PBE gives O<sub>4</sub>Ti<sub>3</sub> (space group I-43d, #220) a magnetic moment per formula unit of 0.00 μB. r2SCAN predicts that YNbN2 (space group R-3m) has a total magnetic moment of 0.00 μB per formula unit. r2SCAN gives Rb2VO2(AsO4) (space group P-1) a total magnetic moment of 0.00 μB per formula unit. HSE06 gives columbite-type calcium metaniobate a magnetic moment of 0.00 μB/formula unit.